Calculations on the vacancy–vacancy complex (V_{O}–V_{O}) in bromellite (BeO) with HSE06 hybrid DFT yield a binding energy (positive if they attract) (v_O(+1) + v_O(+1) → v_O–v_O(+2)) of 0.15 eV, a binding energy (positive if they attract) (v_O(0) + v_O(+1) → v_O–v_O(+1)) of 0.23 eV, a binding energy (positive if they attract) (v_O(0) + v_O(0) → v_O–v_O(0)) of 0.16 eV, a binding energy (positive if they attract) (v_O(-1) + v_O(0) → v_O–v_O(-1)) of 0.92 eV and a binding energy (positive if they attract) (v_O(-2) + v_O(0) → v_O–v_O(-2)) of 1.22 eV. Calculations on the hafnium–vacancy complex (Hf_{Si}–V_{O}) in quartz (SiO2) (P3221, trigonal) with HSE06 hybrid DFT yield a binding energy (positive if they attract) (Hf_Si(0) + v_O(0) → Hf_Si–v_O(0)) of 0.06 eV and a binding energy (positive if they attract) (Hf_Si(0) + v_O(-1) → Hf_Si–v_O(-1)) of 0.74 eV. With HSE06 hybrid DFT, we obtain for the silicon–vacancy complex (Si_{Zn}–V_{O}) in wurtzite ZnO (P63mc, hexagonal) a binding energy (positive if they attract) (Fermi level at the conduction band's bottom) of -1.16 eV and a binding energy (positive if they attract) (between neutral defects) of -1.16 eV. With r2SCAN meta-GGA, we obtain for the germanium–yttrium complex (Ge_{Al}–Y_{Al}) in wurtzite AlN (P63mc, hexagonal) a binding energy (positive if they attract) (Ge_Al(+1) + Y_Al(0) → Ge_Al–Y_Al(+1)) of 0.03 eV. With HSE06 hybrid DFT, we obtain for the selenium–selenium complex (Se_{P}–Se_{P}) in zinc-blende InP a binding energy (positive if they attract) (Fermi level at the valence band's top) of -0.28 eV, a binding energy (positive if they attract) (Fermi level at mid-gap) of -0.28 eV, a binding energy (positive if they attract) (Fermi level at the conduction band's bottom) of -0.28 eV and a binding energy (positive if they attract) (between neutral defects) of -0.28 eV. With HSE06 hybrid DFT, we obtain for the fluorine–antimony complex (F_{O}–Sb_{Sn}) in cassiterite (SnO2) a binding energy (positive if they attract) (F_O(+1) + Sb_Sn(+1) → F_O–Sb_Sn(+2)) of -0.62 eV. With PBE0, we obtain for the magnesium–titanium complex (Mg_{In}–Ti_{In}) in bixbyite In2O3 (remark: the host may rearrange around Mg_In–Ti_In(+2); the host may rearrange around Mg_In(+1)) a binding energy (positive if they attract) (Mg_In(+1) + Ti_In(+1) → Mg_In–Ti_In(+2)) of -0.04 eV. With HSE06 hybrid DFT, we obtain for the hafnium–lanthanum complex (Hf_{Zr}–La_{Zr}) in baddeleyite (ZrO2) a binding energy (positive if they attract) (Fermi level at mid-gap) of 0.01 eV, a binding energy (positive if they attract) (Fermi level at the conduction band's bottom) of 0.01 eV and a binding energy (positive if they attract) (between neutral defects) of 0.04 eV. Calculations on the nitrogen–vacancy complex (N_{Te}–V_{Te}) in ZnTe (F-43m, cubic) with HSE06 hybrid DFT (remark: N_Te–v_Te can rearrange into a lower defect; v_Te can rearrange into a lower defect) yield a binding energy (positive if they attract) (Fermi level at the valence band's top) of 0.82 eV, a binding energy (positive if they attract) (Fermi level at mid-gap) of 0.71 eV and a binding energy (positive if they attract) (between neutral defects) of 1.14 eV. Calculations on the nitrogen–nitrogen complex (N_{Ge}–N_{Ge}) in diamond-cubic Ge (Fd-3m, cubic) with HSE06 hybrid DFT yield a binding energy (positive if they attract) (N_Ge(0) + N_Ge(0) → N_Ge–N_Ge(0)) of 2.16 eV. Calculations on the carbon–copper complex (C_{O}–Cu_{i}) in sapphire (Al2O3) with r2SCAN meta-GGA (remark: C_O–Cu_i(+7) may not be converged; the host may rearrange around C_O–Cu_i(+7); C_O(+4) may not be converged; a level of C_O–Cu_i may be missing) yield a binding energy (positive if they attract) (C_O(+4) + Cu_i(+3) → C_O–Cu_i(+7)) of -2.40 eV. Calculations on As on Si's site next to P on C's site in 4H-SiC (P63mc) with HSE06 hybrid DFT (remark: As_Si–P_C(0) can rearrange into a lower defect) yield a binding energy (positive if they attract) (As_Si(+1) + P_C(+1) + 2 e⁻ → As_Si–P_C(0)) of 0.72 eV. With r2SCAN meta-GGA, we obtain for the tungsten–vacancy complex (W_{Hf}–V_{Hf}) in m-HfO2 (remark: W_Hf–v_Hf(-4) may not be converged; W_Hf–v_Hf can rearrange into a lower defect; v_Hf(-4) may not be converged) a binding energy (positive if they attract) (W_Hf(0) + v_Hf(-4) → W_Hf–v_Hf(-4)) of 0.26 eV. With r2SCAN meta-GGA, we obtain for the beryllium–silicon complex (Be_{B}–Si_{As}) in cubic BAs a binding energy (positive if they attract) (Be_B(-1) + Si_As(-1) → Be_B–Si_As(-2)) of -1.20 eV. Calculations on the tantalum–vacancy complex (Ta_{Hf}–V_{O}) in ordered Hf0.5Zr0.5O2 (Pc, monoclinic) (an ordered alloy) with PBE0 yield a binding energy (positive if they attract) (Ta_Hf(+1) + v_O(+2) → Ta_Hf–v_O(+3)) of -0.02 eV, a binding energy (positive if they attract) (Ta_Hf(+1) + v_O(0) → Ta_Hf–v_O(+1)) of 0.46 eV, a binding energy (positive if they attract) (Ta_Hf(0) + v_O(0) → Ta_Hf–v_O(0)) of 0.58 eV, a binding energy (positive if they attract) (Ta_Hf(-1) + v_O(0) → Ta_Hf–v_O(-1)) of 0.84 eV and a binding energy (positive if they attract) (Ta_Hf(-1) + v_O(-1) → Ta_Hf–v_O(-2)) of 1.08 eV. With HSE06 hybrid DFT, we obtain for the aluminum–aluminum complex (Al_{Zn}–Al_{Zn}) in InGaZnO4 (P2/m, monoclinic) (an ordered alloy) a binding energy (positive if they attract) (Fermi level at the valence band's top) of -0.44 eV, a binding energy (positive if they attract) (Fermi level at mid-gap) of -0.44 eV, a binding energy (positive if they attract) (Fermi level at the conduction band's bottom) of -0.44 eV and a binding energy (positive if they attract) (between neutral defects) of -0.44 eV. Calculations on the lithium–nitrogen complex (Li_{Mg}–N_{O}) in B1 MgO with PBE0 yield a binding energy (positive if they attract) (Li_Mg(0) + N_O(+3) → Li_Mg–N_O(+3)) of 3.59 eV, a binding energy (positive if they attract) (Li_Mg(-1) + N_O(+1) → Li_Mg–N_O(0)) of 0.80 eV, a binding energy (positive if they attract) (Li_Mg(-1) + N_O(0) → Li_Mg–N_O(-1)) of 0.16 eV and a binding energy (positive if they attract) (Li_Mg(-1) + N_O(-1) → Li_Mg–N_O(-2)) of -0.78 eV. With HSE06 hybrid DFT, we obtain for S on O's site next to S on O's site in beta-Ga2O3 (C2/m) a binding energy (positive if they attract) (Fermi level at mid-gap) of 0.00 eV, a binding energy (positive if they attract) (Fermi level at the conduction band's bottom) of -0.04 eV and a binding energy (positive if they attract) (between neutral defects) of -0.04 eV. With HSE06 hybrid DFT, we obtain for the vacancy–vacancy complex (V_{S}–V_{S}) in 2H-MoS2 a binding energy (positive if they attract) (v_S(0) + v_S(0) → v_S–v_S(0)) of 0.01 eV and a binding energy (positive if they attract) (v_S(-1) + v_S(0) → v_S–v_S(-1)) of 0.09 eV. With r2SCAN meta-GGA, we obtain for O on F's site next to O on F's site in CaF2 (Fm-3m) a binding energy (positive if they attract) (O_F(0) + O_F(0) → O_F–O_F(0)) of 1.49 eV and a binding energy (positive if they attract) (O_F(-1) + O_F(-1) → O_F–O_F(-2)) of -0.67 eV. With r2SCAN meta-GGA, we obtain for the fluorine–vacancy complex (F_{O}–V_{O}) in tetragonal GeO2 a binding energy (positive if they attract) (F_O(+1) + v_O(+2) → F_O–v_O(+3)) of -0.47 eV and a binding energy (positive if they attract) (F_O(+1) + v_O(0) → F_O–v_O(+1)) of 0.48 eV. Calculations on the carbon–vacancy complex (C_{Si}–V_{Ge}) in zinc-blende Si0.5Ge0.5 (an ordered alloy) with r2SCAN meta-GGA (remark: C_Si–v_Ge(0) can rearrange into a lower defect; C_Si(0) can rearrange into a lower defect; v_Ge(0) can rearrange into a lower defect) yield a binding energy (positive if they attract) (C_Si(0) + v_Ge(0) → C_Si–v_Ge(0)) of 0.34 eV. With r2SCAN meta-GGA, we obtain for the nitrogen–nitrogen complex (N_{O}–N_{O}) in anatase TiO2 (I41/amd, tetragonal) (remark: N_O–N_O(+8) has rearranged away from the named sites; N_O–N_O(+8) may not be converged; a level of N_O–N_O may be missing) a binding energy (positive if they attract) (N_O(+4) + N_O(+4) → N_O–N_O(+8)) of -0.05 eV. Calculations on the fluorine–vacancy complex (F_{O}–V_{O}) in hafnon (HfSiO4) with HSE06 hybrid DFT yield a binding energy (positive if they attract) (F_O(+1) + v_O(+2) → F_O–v_O(+3)) of 0.27 eV and a binding energy (positive if they attract) (F_O(+1) + v_O(0) → F_O–v_O(+1)) of 0.48 eV.